Task: estimate the r2SCAN meta-GGA result for Al<sub>4</sub>GeO<sub>8</sub> [C2/m, monoclinic].
Answer: elastic stiffness constant C<sub>46</sub> -6.3 GPa

Task: estimate the r2SCAN meta-GGA result for AlLaCa [C2/m, monoclinic].
Answer: first-neighbor distance r(Al–Al) 2.68 angstrom, closest La–Al contact distance 3.23 angstrom and closest Ca–Al contact distance 3.29 angstrom

Task: estimate the HSE06 + spin-orbit coupling result for CB electrons in ZnBaOS [Cmcm, orthorhombic].
Answer: Seebeck coefficient α for a doping density of 1e+18/cm³ at room temperature -402 μV/K, Seebeck coefficient α for a doping density of 1e+19/cm³ at room temperature -212 μV/K and Seebeck coefficient α for a doping density of 1e+20/cm³ at room temperature -70 μV/K

Task: estimate the r²SCAN+rVV10 shifted to the HSE06 gap result for Cs3Ag2PuCl8 [C2/m].
Answer: direct absorption onset at α = 1 μm⁻¹ 4.63 eV, theoretical optical absorption onset relative to E<sub>g</sub> 1.14 eV, direct absorption onset at α = 10 μm⁻¹ 5.84 eV, absorption coefficient at 589 nm from direct transitions 0.00 per μm and limiting efficiency of a 0.5-micrometre-thick solar cell based on the direct absorption spectrum 0.3 %